Computed values

With r²SCAN+rVV10, we obtain for Rb3K4LiCl8 (C2/m, monoclinic) a cell volume per atom of 30.8 Å3/atom.

With r²SCAN, we obtain for ZrZnGa (P63/mmc) a G-modulus of 84.5 GPa, a modulus of elasticity of 206 GPa, a Poisson's coefficient ν of 0.22, a density of 7.34 g/cc, a K of 120 GPa and an elastic anisotropy index Aᵁ of 0.38.

Calculations on NbRu2Ir (P4/mmm, tetragonal) with r²SCAN yield a closest Nb–Ru contact distance of 2.74 angstrom and a closest Ru–Ir contact distance of 2.74 angstrom.

With r²SCAN, we obtain for BaPd4Ga4 (I4/m, tetragonal) (remark: metallic, and in good metals electrons carry most of the heat) a B/G of 3.98, a speed of longitudinal sound waves of 4.01 km s⁻¹, a sound velocity v_T (shear mode) of 1.74 km s⁻¹, an average sound velocity of 1.96 km s⁻¹, a Debye temperature θ_D of 217 K and an amorphous limit of the lattice thermal conductivity of 0.57 W/(m K).

Calculations on Zr3Al3N (Fd-3m, cubic) with r²SCAN yield a G-modulus of 94.2 GPa, a modulus of elasticity of 232 GPa, a Poisson's coefficient ν of 0.23, a density of 5.31 g/cc, a K of 144 GPa and an elastic anisotropy index Aᵁ of 0.00.

With r²SCAN+rVV10 with HSE06 band edges, we obtain for a Mg-for-Cu substitution (MgCu) in Cu2CdSnTeSe3 (Cm, monoclinic) (in the growth that favours it most) a defect formation enthalpy with the Fermi energy at midgap of 0.47 eV.

Calculations on Ag4AuGa4 (I4/mmm, tetragonal) with r²SCAN yield a width of the hyperbolic region of 0.00 eV and an average imaginary part of the interband relative permittivity (800–2500 nm) of 72.

With r²SCAN, we obtain for LuB4 (P4/mbm, tetragonal) a cell volume per atom of 9.8 Å3/atom.